BaCuAmS3 (Cmcm) by r2SCAN → average Bader volume per Ba atom 26.4 Å³, average Bader volume per Cu atom 13.4 Å³, average Bader volume per Am atom 19.6 Å³, average Bader volume per S atom 28.0 Å³
NdBi$_{2}$O$_{4}$I (No. 123), bismuth antisite on the neodymium site by r2SCAN with HSE06 band edges (remark: further charges may be stable; 4f levels left out) → (1+/2+) CTL above the VBM 0.22 eV, (1+/2+) CTL below the CBM 1.82 eV, (0/1+) CTL above the VBM 0.24 eV, (0/1+) CTL below the CBM 1.80 eV
Y$_{2}$NiPtAl$_{4}$ (No. 38) by r2SCAN → average volume per atom 18.5 Å^3/atom
GeIrO$_{4}$ (No. 65) by r2SCAN → C$_{11}$ 484 GPa, C$_{12}$ 30.6 GPa, C$_{13}$ 256 GPa, C$_{22}$ 599 GPa, C$_{23}$ 115 GPa, C$_{33}$ 542 GPa
Rb$_{2}$In$_{7}$Bi (No. 99), elements: metals by r2SCAN+rVV10 → E$_{form}$ of the lowest-energy stoichiometric antisite pair 0.07 eV
tetragonal Nb$_{3}$Si$_{2}$(110) on a monoclinic SrBi$_{2}$O$_{4}$(100) substrate by r2SCAN+rVV10 with HSE06 band edges (remark: this method failed a lab check: a barrier's change between two metals on one substrate) → Φ$_{Bn}$ 0.49 eV, Φ$_{Bp}$ 3.05 eV
BaAg$_{2}$VSeS$_{3}$ (No. 1) by r2SCAN → average Bader volume per Ag atom 21.3 Å³, average Bader volume per Ba atom 26.9 Å³, average Bader volume per V atom 10.6 Å³, average Bader volume per Se atom 31.2 Å³, average Bader volume per S atom 27.9 Å³
cubic tantalum(110)/tetragonal lutetium orthovanadate (110) junction by r2SCAN+rVV10 → shortest interfacial contact distance 1.97 Å, dipole-induced potential shift at the interface -0.06 eV
C$_{8}$H$_{13}$NO$_{3}$S (No. 4) by r2SCAN+rVV10 → nitrogen 2p occupation number per atom 3.7, occupied N 2p band center relative to the valence band maximum -4.82 eV, sulfur 3p occupation number per atom 4.0, occupied S 3p band center relative to the valence band maximum -2.06 eV
HoMn2Ge2 (I4/mmm), (103) surface, ending in Mn over Ge by r2SCAN → work function φ 3.97 eV
chalcopyrite BeGeAs$_{2}$, beryllium 1s core state by HSE06 → core-level binding energy referenced to the VBM 111.49 eV
a-(ZnO)$_{0.595}$(SnO$_{2}$)$_{0.324}$(Ga$_{2}$O$_{3}$)$_{0.081}$ by r2SCAN+rVV10 (remark: a learned potential made the glass) → κ$_{min}$ (Cahill-Pohl, 300 K) 0.96 W/m-K, Cahill-Pohl minimum thermal conductivity at high temperature 1.1 W/m-K, longitudinal sound velocity 5.17 km s⁻¹, shear-wave velocity V$_{S}$ 2.61 km s⁻¹
BaAu$_{2}$Si (No. 6) by r2SCAN → V$_{zz}$ at the Ba nucleus -8.40 ×10²¹ V/m², EFG asymmetry (Ba) 0.36, Ba quadrupolar coupling constant C$_{Q}$ (absolute value) 47.9 MHz, highest ν$_{NQR}$(Ba) 24.5 MHz, V$_{zz}$ at the Si nucleus 1.82 ×10²¹ V/m², EFG asymmetry (Si) 0.82
Ga$_{2}$ZrI$_{6}$ (No. 148) by r2SCAN+rVV10 → E_above_hull 12 meV per atom, E$_{coh}$ 3.05 eV per atom, density ρ 4.87 g/cm³, ΔE$_{f}$ with SOC -0.728 eV per atom
C$_{18}$H$_{17}$NO$_{4}$ (No. 4) by r2SCAN+rVV10 shifted to the HSE06 gap → lowest photon energy with direct absorption coefficient α$_{dir}$ ≥ 1 μm⁻¹ 3.41 eV, calculated absorption edge offset above E$_{g}$ 0.17 eV, lowest photon energy with direct absorption coefficient α$_{dir}$ ≥ 10 μm⁻¹ 3.41 eV, optical absorption coefficient for vertical transitions at a wavelength of 589 nm 0.00 per μm, ideal PCE at 0.5 μm absorber thickness (direct transitions only) 1.0 %
a-Si$_{5}$Se$_{95}$ by r2SCAN with HSE06's shift (remark: a learned potential made the glass) → refractive index n at λ = 1550 nm 2.550
Rb$_{3}$GePSe$_{7}$ (No. 2) by r2SCAN+rVV10 → electron effective mass m* 2.10 m0
Ni$_{10}$O$_{9}$ (No. 166) by r2SCAN → average volume per atom 9.2 Å^3/atom
C26H24CoN2O12 (P-1) by r2SCAN+rVV10 → effective electron mass at 5° to the [1$\bar{1}$$\bar{1}$] direction 3.1 m0, electron effective mass in a direction tilted 23 degrees from the a axis 23 m0
Ga26O3N21 (Pm), wavelength: 555, thickness: 200 by r2SCAN → colour coordinate a* -3, CIELAB b* -6, chroma C* 7, solar absorptance α$_{s}$ (flat surface) 77 %, daylight transmittance at a film thickness of 200 nm 20 %, width of the hyperbolic energy window 0.31 eV
CePd2Si2 (I4/mmm) by r2SCAN → abs. cross section per particle volume (small sphere in water, 400–700 nm) 25 μm²/μm³, abs. cross section per particle volume (small sphere in water, 700–1350 nm) 5.5 μm²/μm³
bismuth scandate/LaAl$_{0.25}$Sc$_{0.75}$O$_{3}$ heterojunction (substrate: GdScO$_{3}$(001)) by a dielectric-dependent hybrid+SOC → valence band discontinuity ΔE$_{v}$ (positive if higher in BiScO$_{3}$) 0.904 eV, calculated band gap of BiScO$_{3}$ 3.573 eV, calculated band gap of LaAl$_{0.25}$Sc$_{0.75}$O$_{3}$ 6.298 eV
Pt5Te4 (P21/c) by r2SCAN → heat of formation -0.34 eV per atom
SrBiO$_{3}$ (No. 14) by HSE06+SOC → intrinsic electrical conductivity divided by the relaxation time at 600 K 0.00032 ×10¹⁸ per Ω m s, intrinsic electrical conductivity divided by the relaxation time at 900 K 0.017 ×10¹⁸ per Ω m s